## MgV3O7 (Pnma)
r2SCAN+U results
theoretical direct band gap deformation potential ∂E_g,dir/∂ln V: -0.54 eV
logarithmic volume derivative of the magnetic moment: 0.09
hydrostatic bulk modulus: 74.8 GPa

## rhombohedral CuFe5P6O24 (R3)
r2SCAN+U results
theoretical direct band gap deformation potential ∂E_g,dir/∂ln V: -2.74 eV
logarithmic volume derivative of the magnetic moment: 0.02
hydrostatic bulk modulus: 151 GPa

## monoclinic ZrHfSeS5 (Pm)
r2SCAN+rVV10 results
theoretical direct band gap deformation potential ∂E_g,dir/∂ln V: 0.82 eV
hydrostatic bulk modulus: 36.6 GPa

## tetragonal iron aluminate (I41/amd)
r2SCAN+U results
theoretical direct band gap deformation potential ∂E_g,dir/∂ln V: 0.93 eV
logarithmic volume derivative of the magnetic moment: 0.03
hydrostatic bulk modulus: 206 GPa
expt.: FeAl2O4 (spinel, Fd-3m): bulk modulus 210.3 GPa (298 K, adiabatic, ultrasonic pulse)

## ZnSeO3·H2O (P21/c)
r2SCAN+rVV10 results
theoretical direct band gap deformation potential ∂E_g,dir/∂ln V: 1.87 eV
hydrostatic bulk modulus: 28.8 GPa

## antiferroelectric sodium cyanide
r2SCAN meta-GGA results
theoretical direct band gap deformation potential ∂E_g,dir/∂ln V: -0.26 eV
hydrostatic bulk modulus: 24.6 GPa